NaCdPO4 in #62
functional: r²SCAN+rVV10
conventional cell volume: 352.0 Å³
number of formula units Z: 4

Ca2Sb2O2Se3 in #12
functional: PBEsol
unit cell volume (Z = 2): 384.1 Å³

Zr26N27 in #225
functional: LDA
unit-cell volume: 2489 Å³
number of atoms in the cell: 212

Mg2PH in R-3m
functional: PBEsol
volume of the conventional unit cell (hexagonal axes, Z = 3): 243.9 Å³

WPS5 in C2/c
functional: PBEsol
unit cell volume (Z = 4): 582.8 Å³

Cs2CrI2Cl4 in I4/mmm
functional: r²SCAN+U
unit cell volume (Z = 2): 600.5 Å³
volume per atom: 33.36 Å³

ScMg2Se3F in #187
functional: WC
volume of the unit cell (Z = 1): 128.5 Å³

Cr2Te3 in #148
functional: MACE-MPA-0 (machine-learned potential)
volume of the conventional unit cell (hexagonal axes): 772.5 Å³
number of atoms in the cell: 30

trirutile LiFe2F6 in #102
functional: r²SCAN+U
cell volume (18 atoms): 202.1 Å³

BiAl3O6 in #36
functional: r²SCAN+rVV10
unit cell volume (Z = 12): 1403 Å³

Lu4CGa2 in I4/mmm
functional: vdW-DF-cx
unit cell volume (Z = 2): 301.7 Å³

WHfSe2Te2 in P-6m2
functional: r²SCAN+D3(BJ)
unit-cell volume (Z = 1): 148.8 Å³
volume per atom: 24.81 Å³